Calculated properties

Ba2GeO4 (space group P21/c), substitutional Fe on the Ge site (Fe_Ge) / HSE / E(2+/+) - E_VBM: 0.64 eV / E_CBM - E(2+/+): 5.18 eV / E(+/0) - E_VBM: 1.43 eV / donor ionization energy (+/0): 4.39 eV / acceptor ionization energy (0/-): 2.21 eV / E_CBM - E(0/-): 3.61 eV
SnZnF6 (space group R-3), substitutional Sb on the Sn site (Sb_Sn) / HSE (remark: further charges may be stable) / E(+/-) - E_VBM: 5.05 eV / E_CBM - E(+/-): 1.31 eV
ordered Mg0.25Cd0.25Zn0.5Se (space group I-42m), vacant Mg site (Va_Mg) / HSE (remark: further charges may be stable) / E(2+/0) - E_VBM: 0.55 eV / E_CBM - E(2+/0): 1.88 eV / acceptor ionization energy (0/-): 0.99 eV / E_CBM - E(0/-): 1.44 eV / E(-/2-) - E_VBM: 1.01 eV / E_CBM - E(-/2-): 1.43 eV
InTe (space group R3m), substitutional F on the Te site (F_Te), Wyckoff site 3a, x = 0, y = 0, z = 0.49 / r2SCAN+rVV10 with HSE06 band edges / E(+/-) - E_VBM: 0.26 eV / E_CBM - E(+/-): 0.75 eV